Computed values

DFT (r2SCAN) run on MoSb2O6 [P-1], (1-10) surface, ending in O over MoSb2, O and 2 O, from the bulk band edges finished: surface electron affinity (EA) = 4.78 eV
DFT (r2SCAN) run on intermetallic ZrCr2 [No. 63] finished: G = 44.3 GPa, Young's modulus = 113 GPa, Poisson coefficient = 0.28, density = 6.50 g/cm³, bulk modulus = 84.4 GPa, universal anisotropic index = 0.51; vs measured: ZrCr2 (phase not stated): density 6.8 g/cm³; ZrCr2 (C15, Fd-3m): bulk modulus 162 GPa